First-principles data

r²SCAN gives Zn3TeS2 (No. 9) (600 K) an upper cut-off frequency enclosing 50% of the integrated spectral thermal conductivity κ(ω) for 100 nm grains of 49 cm^-1 and an upper cut-off frequency enclosing 90% of the integrated spectral thermal conductivity κ(ω) for 100 nm grains of 110 cm^-1. r²SCAN predicts that Ca2Zn2As3 (C2/m) (at 300 K) has an upper cut-off frequency enclosing 50% of the integrated spectral thermal conductivity κ(ω) for 100 nm grains of 59 cm^-1 and an upper cut-off frequency enclosing 90% of the integrated spectral thermal conductivity κ(ω) for 100 nm grains of 142 cm^-1. r²SCAN predicts that Sr2PrSbO6 (No. 14) (300 K) has an upper cut-off frequency enclosing 50% of the integrated spectral thermal conductivity κ(ω) for 100 nm grains of 66 cm^-1 and an upper cut-off frequency enclosing 90% of the integrated spectral thermal conductivity κ(ω) for 100 nm grains of 245 cm^-1. r²SCAN predicts that BiHfIrO6 (No. 163) (300 K) has an upper cut-off frequency enclosing 50% of the integrated spectral thermal conductivity κ(ω) for 100 nm grains of 49 cm^-1 and an upper cut-off frequency enclosing 90% of the integrated spectral thermal conductivity κ(ω) for 100 nm grains of 279 cm^-1. r²SCAN+U gives Sr3V(BO3)3 (R-3) (at 300 K) an upper cut-off frequency enclosing 50% of the integrated spectral thermal conductivity κ(ω) for 100 nm grains of 61 cm^-1 and an upper cut-off frequency enclosing 90% of the integrated spectral thermal conductivity κ(ω) for 100 nm grains of 193 cm^-1. r²SCAN gives PbFCl-type PrOCl (600 K) an upper cut-off frequency enclosing 50% of the integrated spectral thermal conductivity κ(ω) for 100 nm grains of 96 cm^-1 and an upper cut-off frequency enclosing 90% of the integrated spectral thermal conductivity κ(ω) for 100 nm grains of 413 cm^-1. r²SCAN predicts that Ca2AlTiSi2O9F (No. 1) (600 K) has an upper cut-off frequency enclosing 50% of the integrated spectral thermal conductivity κ(ω) for 100 nm grains of 135 cm^-1 and an upper cut-off frequency enclosing 90% of the integrated spectral thermal conductivity κ(ω) for 100 nm grains of 418 cm^-1. r²SCAN predicts that K3MoO3(PO4) (No. 12) (300 K) has an upper cut-off frequency enclosing 50% of the integrated spectral thermal conductivity κ(ω) for 100 nm grains of 47 cm^-1.